Simulation summary

r2SCAN+rVV10 gives a W(110) (Pm-3n)/Ti3AlC(110) (Pm-3m) junction a work of interfacial separation of 5.18 J/m², a shortest distance across the interface of 2.56 Å and a contact potential V_c of 1.41 eV.
r2SCAN+rVV10 predicts that an AcH2(110) (Fm-3m)/ZnSe(110) (F-43m) junction (remark: this method failed a lab check: work of separation) has a work of interfacial separation of 1.11 J/m².
r2SCAN+rVV10 predicts that a Gd2Sn2O7(110) (Fd-3m)/PbSe(110) (Fm-3m) junction has a work of interfacial separation of 0.520 J/m², a shortest distance across the interface of 2.22 Å and a dipole-induced potential shift at the interface of -0.0595 eV.
r2SCAN+rVV10 predicts that the interface between Sc(0001) and MnP-type NiSi(111) (remark: this method failed its lab check) has a work of separation (WoS) of 4.03 J/m², a work of adhesion (lesser of the work of separation and twice the metal surface energy) of 3.00 J/m² and a contact angle of 0 deg.